Computed values

[r2SCAN+U shifted to the HSE06 gap] rhombohedral RaCo₂P₂O₈ (R3̄): refractive index at long wavelengths = 1.74, electronic permittivity = 3.04, refractive index at 589 nm = 1.76, birefringence at long wavelengths = 0.010, birefringence at 589 nm = 0.011, Abbe number = 55
[PET-OMAD-S (machine-learned potential)] Zn2PbTe4 (I-42m): elastic constant C44 = 20.43 GPa, Poisson's ratio (Hill average) = 0.306, longitudinal speed of sound in a polycrystal = 2.881 km/s, transverse speed of sound in a polycrystal = 1.524 km/s, elastic Debye temperature = 161.8 K